Computed values

According to PET-OMAD-S (machine-learned potential), LaAu2Ag2 [I4/mmm, No. 139] has a cell volume (10 atoms) of 214.2 Å³ and a volume per atom of 21.42 Å³.
According to r²SCAN+rVV10, ZrNi5Al4 [P4/mmm] has a cell volume of 124.8 Å³ and a number of formula units Z of 1.
According to TM, Hf4AuZnC2 [P-6m2, No. 187] has a volume of the unit cell of 127.8 Å³ and a number of atoms in the cell of 8.
At the r²SCAN+rVV10 level, CaSn2Se3 [P-3m1] shows a unit cell volume (6 atoms) of 161.4 Å³ and a volume per atom of 26.90 Å³.
According to r²SCAN+rVV10, CsBiO2 [P21/c] has a cell volume V of 362.7 Å³, a number of atoms in the cell of 16 and a volume per atom of 22.67 Å³.
At the r²SCAN+rVV10 level, Ac2HgO2 [I4/mmm, No. 139] shows a volume of the conventional unit cell (10 atoms) of 244.3 Å³ and a volume per atom of 24.43 Å³.
According to DFT-r2SCAN, Ni2MnCu [C2/c] (remark: not the ground state) has a cell volume of 185.4 Å³, a number of atoms in the cell of 16 and a volume per atom of 11.59 Å³.
At the r²SCAN+D3(BJ)-ATM level, Hf5C4O [Immm, No. 71] shows a conventional cell volume of 246.2 Å³ and a number of atoms in the cell of 20.
At the DFT-PBEsol level, Li2FeCuO4 [I-4m2] shows a unit-cell volume (Z = 2) of 134.5 Å³.
At the r²SCAN-L level, HfNb2N [P4/nmm, No. 129] shows a cell volume of 120.8 Å³ and a number of formula units Z of 2.
At the r²SCAN+D4 level, ZrSeS [P3m1, No. 156] shows a unit cell volume (Z = 1) of 73.89 Å³ and a volume per atom of 24.63 Å³.
At the PET-OMat-S (machine-learned potential) level, In3Ga3P4Sb2 [P3m1, No. 156] shows a unit-cell volume (Z = 1) of 319.5 Å³ and a volume per atom of 26.63 Å³.